PBEsol predicts that La2GaCoO6 [#148] (keeping the La2InGaO6 lattice) has a lowest zone-center optical phonon frequency (negative if imaginary) of -49.56 cm^-1.

PBEsol predicts that β-beryllia (uniaxially strained by +2% along [110], zero transverse strain) has a lowest zone-center optical phonon frequency (negative if imaginary) of 186.2 cm^-1.

PBEsol+SOC gives KAg3SnSe4 [#215] a lowest zone-center optical phonon frequency (negative if imaginary) of 20.48 cm^-1.

PET-MAD-S 1.6+D3(BJ) (machine-learned potential) predicts that phosphorus trichloride [#173] (pressure: 1 GPa) has a lowest zone-center optical phonon frequency (negative if imaginary) of 58.98 cm^-1.

HSE12 predicts that Y2RuNi [#123] has a lowest zone-center optical phonon frequency (negative if imaginary) of 88.30 cm^-1.

LDA predicts that anti-CdCl2-type diyttrium carbide (biaxially strained by -0.8% in the (0001) plane) has a lowest zone-center optical phonon frequency (negative if imaginary) of 139.6 cm^-1.

r²SCAN predicts that FeCo4Mn [#156] has a lowest zone-center optical phonon frequency (negative if imaginary) of -186.9 cm^-1.

HISS gives Zr2N2Se [P63/mmc] (at 4 GPa) a lowest zone-center optical phonon frequency (negative if imaginary) of 78.90 cm^-1.

MACE-MPA-0 (machine-learned potential) predicts that magnesium gallium selenide [#227] has a lowest zone-center optical phonon frequency (negative if imaginary) of 42.35 cm^-1.

PET-OMat-S (machine-learned potential) predicts that V2RhC [R-3m] has a lowest zone-center optical phonon frequency (negative if imaginary) of 92.81 cm^-1.

r²SCAN gives SrLa2Se2F4 [#139] (keeping the SrLa2S2F4 lattice) a lowest zone-center optical phonon frequency (negative if imaginary) of 71.08 cm^-1.

PBEsol gives CaGaH5 [#4] (biaxially strained by +3% in the (001) plane) a lowest zone-center optical phonon frequency (negative if imaginary) of 57.23 cm^-1.

r²SCAN gives Al3Ni2 [#71] (biaxially strained by -1% in the (100) plane) a lowest zone-center optical phonon frequency (negative if imaginary) of 99.41 cm^-1.

PBEsol predicts that HfTi2SiO8 [Imm2] has a lowest zone-center optical phonon frequency (negative if imaginary) of -150.5 cm^-1, an average high-frequency dielectric constant of 6.192 and a polarization-averaged long-wavelength refractive index of 2.488.

r2SCAN+rVV10 gives Ge2Se3 [#148] a lowest zone-center optical phonon frequency (negative if imaginary) of 44.83 cm^-1.

HSE06 gives Ba3HfZrTiO9 [#156] ((0001) in-plane biaxial strain of +2%, no out-of-plane cell relaxation) a lowest zone-center optical phonon frequency (negative if imaginary) of -47.53 cm^-1.